DFT results

[r2SCAN+rVV10] NpCaF6 (P-6m2, #187): formation energy = -4.03 eV/atom
[r2SCAN+rVV10] CsZrBrCl6 (P-1): formation energy = -1.76 eV/atom
[r2SCAN] Ni5O6 (C2/m, #12): formation energy = -1.10 eV/atom
[PBE] Co3LiB2 (P6/mmm, #191): formation energy = -0.18 eV/atom
[r2SCAN+rVV10] Y2Ni2I (P63/mmc): formation energy = -0.72 eV/atom
[r2SCAN+rVV10] Li2AgSi (F-43m): formation energy = -0.24 eV/atom
[r2SCAN] KZrS2 (P63/mmc): formation energy = -1.75 eV/atom
[PBEsol] HfCo2Ge (P4/mmm): formation energy = -0.35 eV/atom